Crystal; Space group; Theory; Result
HfTiMnC; I4mm; DFT (r2SCAN); volume of the unit cell (Z = 2) 112.8 Å³
RuPt2Ag; P4/mmm; optPBE-vdW; "volume of the unit cell 63.36 Å³; number of formula units Z 1; volume per atom 15.84 Å³"
CsTi2Cu2As4; C222, No. 21; DFT (r2SCAN); "volume of the unit cell 519.1 Å³; number of formula units Z 2"
BaNi2Si; P63/mmc, No. 194; DFT (r2SCAN); "volume of the unit cell (8 atoms) 157.8 Å³; volume per atom 19.73 Å³"
RbBiF4; R-3m, No. 166; DFT (PBEsol); "volume of the unit cell (hexagonal axes) 327.0 Å³; number of formula units Z 3; volume per atom 18.16 Å³"
SmFe2B2; Fddd, No. 70; DFT (r2SCAN); "volume of the unit cell 512.8 Å³; number of atoms in the cell 40"
ZrW2MoSi4; C2/m; DFT (r2SCAN); volume of the unit cell (16 atoms) 251.1 Å³
SrZnNF; P4/nmm; SevenNet-0+D3(BJ) (machine-learned potential); volume of the unit cell (8 atoms) 112.2 Å³